{"compound": "quartz-type boron arsenate", "space_group": "P3121", "system": "holes in the valence band", "method": "r²SCAN with spin–orbit coupling", "remark": "The holes are so heavy that they may hop rather than move in bands, which the calculation assumes", "S (300 K, doping 1e+18 cm⁻³) [μV K⁻¹]": 813, "S (300 K, doping 1e+19 cm⁻³) [μV K⁻¹]": 615, "S (300 K, doping 1e+20 cm⁻³) [μV K⁻¹]": 417, "S (300 K, doping 1e+21 cm⁻³) [μV K⁻¹]": 220}
{"compound": "delafossite copper indium oxide", "system": "conduction electrons", "method": "HSE06 with spin–orbit coupling", "S (300 K, doping 1e+18 cm⁻³) [μV K⁻¹]": -395, "S (300 K, doping 1e+19 cm⁻³) [μV K⁻¹]": -205, "S (300 K, doping 1e+20 cm⁻³) [μV K⁻¹]": -64}
{"compound": "Sn2Ba3", "space_group": "P43212", "system": "conduction electrons", "method": "r²SCAN with spin–orbit coupling", "remark": "The undoped crystal's own electrons and holes change the coefficient by 10 μV/K or more up to 10¹⁹ per cm³ at 600 K and up to 10²⁰ at 900 K, and the second set's often at heavier doping and lower temperature too. Those values hang on the gap, and on giving electrons and holes the same relaxation time. r2SCAN usually makes a gap too narrow. HSE06 gives these bands a gap of 0.71 eV", "S (300 K, doping 1e+18 cm⁻³) [μV K⁻¹]": -602, "S (300 K, doping 1e+19 cm⁻³) [μV K⁻¹]": -403, "S (300 K, doping 1e+20 cm⁻³) [μV K⁻¹]": -208, "S (300 K, doping 1e+21 cm⁻³) [μV K⁻¹]": -58}
{"compound": "ScZnAg2F7", "space_group": "Imm2", "system": "conduction electrons", "method": "r²SCAN with spin–orbit coupling", "S (300 K, doping 1e+18 cm⁻³) [μV K⁻¹]": -424, "S (300 K, doping 1e+19 cm⁻³) [μV K⁻¹]": -232, "S (300 K, doping 1e+20 cm⁻³) [μV K⁻¹]": -79}
{"compound": "AgInSe2", "space_group": "R-3m", "system": "holes", "method": "r²SCAN with spin–orbit coupling", "remark": "The undoped crystal's own electrons and holes change the coefficient by 10 μV/K or more up to 10²¹ per cm³ at 300 K, up to 10²¹ at 600 K and up to 10²¹ at 900 K, and the second set's often at heavier doping and lower temperature too. Those values hang on the overlap, and on giving electrons and holes the same relaxation time. r2SCAN can close a real gap. HSE06 gives these bands a gap of 0.15 eV", "S (300 K, doping 1e+18 cm⁻³) [μV K⁻¹]": 34, "S (300 K, doping 1e+19 cm⁻³) [μV K⁻¹]": 36, "S (300 K, doping 1e+20 cm⁻³) [μV K⁻¹]": 53, "S (300 K, doping 1e+21 cm⁻³) [μV K⁻¹]": 81}
{"compound": "Sr4SbPO", "space_group": "I4mm", "system": "holes", "method": "r²SCAN with spin–orbit coupling", "S (300 K, doping 1e+18 cm⁻³) [μV K⁻¹]": 486, "S (300 K, doping 1e+19 cm⁻³) [μV K⁻¹]": 289, "S (300 K, doping 1e+20 cm⁻³) [μV K⁻¹]": 109, "S (300 K, doping 1e+21 cm⁻³) [μV K⁻¹]": 37}
{"compound": "Sr3Ga3Ge2NbO14", "space_group": "P321", "system": "holes", "method": "HSE06 with spin–orbit coupling", "S (300 K, doping 1e+18 cm⁻³) [μV K⁻¹]": 732, "S (300 K, doping 1e+19 cm⁻³) [μV K⁻¹]": 534, "S (300 K, doping 1e+20 cm⁻³) [μV K⁻¹]": 339, "S (300 K, doping 1e+21 cm⁻³) [μV K⁻¹]": 156}
{"compound": "bismuth arsenate", "space_group": "I41/a", "system": "holes in the valence band", "method": "HSE06 with spin–orbit coupling", "S (300 K, doping 1e+18 cm⁻³) [μV K⁻¹]": 633, "S (300 K, doping 1e+19 cm⁻³) [μV K⁻¹]": 436, "S (300 K, doping 1e+20 cm⁻³) [μV K⁻¹]": 244, "S (300 K, doping 1e+21 cm⁻³) [μV K⁻¹]": 90}